Computed values

Calculations on CdAg2Zn (#12) with HSE06 yield a volume of the conventional unit cell of 141.5 Å³ and a number of formula units Z of 2.
With r2SCAN, we obtain for CsRbAl2Ti2O8 (P-4) a unit cell volume of 269.4 Å³ and a number of atoms in the cell of 14.
With r2SCAN, we obtain for SrAg3 (P63/mmc) a unit-cell volume of 196.0 Å³ and a number of formula units Z of 2.
With r2SCAN, we obtain for Ho5ErN6 (#12) a cell volume V of 341.5 Å³, a number of atoms in the cell of 24 and a volume per atom of 14.23 Å³.